Simulation summary

When germanium diselenide (I-42d) (biaxially strained by +3% in the (110) plane, cell otherwise fixed) is calculated with PET-MAD-S 1.6 (machine-learned potential), the strain energy is 8.218 meV atom⁻¹ and the ⟨σ∥⟩ (tension positive) is 1.475 GPa. When SrZnBiF (P4/nmm) (biaxially strained by +1.5% in the (001) plane, cell otherwise fixed) is calculated with r2SCAN+SOC, the strain energy is 3.676 meV atom⁻¹ and the ⟨σ∥⟩ (tension positive) is 1.660 GPa. We ran SevenNet-l3i5 (machine-learned potential) on RbGeSbBr6 (P312) (under uniaxial strain of -1% in the [0001] direction) and found that its strain energy is 0.096 meV atom⁻¹ and its uniaxial stress (+ tensile, − compressive) is -0.077 GPa. We ran PET-MAD-S 1.6+D3(BJ) (machine-learned potential) on Na2PdC2 (P-3m1) (-2.4% uniaxial strain along [0001]) and found that its strain energy is 12.38 meV atom⁻¹ and its uniaxial stress (+ tensile, − compressive) is -9.860 GPa. When GaAl2BP4 (R3m) (ε_biax = +1.2% in the (0001) plane) is calculated with PET-OMat-S (machine-learned potential), the strain energy is 3.124 meV atom⁻¹ and the ⟨σ∥⟩ (tension positive) is 2.204 GPa. We ran GGA-PBEsol on Cd2Hg3Te5 (R3m) (-2% biaxial strain in the (0001) plane) and found that its strain energy is 6.521 meV atom⁻¹ and its ⟨σ∥⟩ (tension positive) is -1.540 GPa. We ran GFN1-xTB (tight binding) on SnGe (Amm2) (under uniaxial strain of -1.5% in the [100] direction) and found that its strain energy is 1.660 meV atom⁻¹ and its uniaxial stress (+ tensile, − compressive) is -1.653 GPa. We ran r²SCAN on HgZn3STe3 (R3m) (biaxially strained by +1.5% in the (0001) plane, cell otherwise fixed) and found that its strain energy is 4.129 meV atom⁻¹ and its ⟨σ∥⟩ (tension positive) is 1.609 GPa. We ran MACE-MPA-0 (machine-learned potential) on a nanosheet of As5P (biaxially strained in plane by +3%) and found that its strain energy is 14.55 meV atom⁻¹ and its mean in-plane 2D stress (positive = tensile) is 1.700 N/m. We ran HSE06 on 9R-barium metasilicate (ε_biax = -1.5% in the (0001) plane) (remark: doubtful: two programs disagree under PBEsol) and found that its strain energy is 6.713 meV atom⁻¹. When MgPb3Se2Te2 (R3m) (biaxially strained by -3% in the (10-10) plane, cell otherwise fixed) is calculated with GFN1-xTB (tight binding), the strain energy is 27.20 meV atom⁻¹ and the ⟨σ∥⟩ (tension positive) is -5.984 GPa. When Na2ThP2 (P-3m1) (under uniaxial strain of +3% in the [0001] direction) is calculated with PET-OMat-S+D3(BJ) (machine-learned potential), the strain energy is 3.084 meV atom⁻¹ and the uniaxial stress (+ tensile, − compressive) is 1.364 GPa. We ran GGA-PBEsol on Mg3ZnO4 (P4/mmm) (-4.5% uniaxial strain along [100], other dimensions held) and found that its strain energy is 22.26 meV atom⁻¹ and its uniaxial stress (+ tensile, − compressive) is -16.81 GPa. When BaAu2O4 (I4_1/a) ([001] axis strained by +2.4%, remaining dimensions unchanged) is calculated with GGA-PBEsol, the strain energy is 6.106 meV atom⁻¹ and the uniaxial stress (+ tensile, − compressive) is 5.299 GPa. When carbon diselenide (P4_2/mnm) (+0.75% shear deformation between [110] and [001]) is calculated with rVV10, the strain energy is 0.016 meV atom⁻¹ and the shearing stress is 0.024 GPa. When Y2Pt6Al (C2/m) (ε_biax = -0.75% in the (001) plane) is calculated with PET-OMat-S (machine-learned potential), the strain energy is 1.713 meV atom⁻¹ and the ⟨σ∥⟩ (tension positive) is -2.043 GPa.